Computed values

monoclinic KNb3O8 in P2_1/c; r2SCAN, quasi-harmonic to first order, at constant pressure, with the electrons' part, if any; C_P (r²SCAN, T = 300 K) 229 J/(mol K)
orthorhombic CaIrGa2Al2 in Pmma; DFT-r2SCAN; energy above the ground-state hull 113 meV/atom; energy of cohesion 4.31 eV/atom; DOS at E_F 0.21 per eV per atom; γ_band 2.94 mJ/(mol K²); ρ 6.43 g/cm3; E_form (SOC) -0.621 eV/atom
tetragonal La5AuAl19 in I4mm; DFT-r2SCAN; energy above the ground-state hull 5 meV/atom; energy of cohesion 4.10 eV/atom; DOS at E_F 0.51 per eV per atom; γ_band 29.8 mJ/(mol K²); ρ 4.41 g/cm3; E_form (SOC) -0.455 eV/atom
amorphous Sn65Al26Mg9 oxide; r2SCAN+rVV10 (remark: a learned potential made the glass); lattice vibrational entropy at 300 K 2.12 k_B per atom; zero-point vibrational energy (ZPVE) 74.3 meV/atom
Sr3Cu4Si4 in Immm; DFT-r2SCAN; energy above the ground-state hull 42 meV/atom; energy of cohesion 3.98 eV/atom; DOS at E_F 0.43 per eV per atom; γ_band 11.0 mJ/(mol K²); ρ 4.77 g/cm3
Co6Pd in I4/mmm, (100) surface, 3.8 Å film; PBEsol+DMFT; coefficient of the T-linear term in the electronic heat capacity 268.31 mJ/(mol K²)
monoclinic Au8In2Sb in C2/m; DFT-r2SCAN; energy above the ground-state hull 78 meV/atom; energy of cohesion 3.19 eV/atom; DOS at E_F 0.28 per eV per atom; γ_band 7.3 mJ/(mol K²); ρ 14.38 g/cm3; E_form (SOC) -0.028 eV/atom
Ca2ZnIn3 in Pmm2; DFT-r2SCAN; energy above the ground-state hull 45 meV/atom; energy of cohesion 2.63 eV/atom; DOS at E_F 0.38 per eV per atom; γ_band 5.40 mJ/(mol K²); ρ 5.33 g/cm3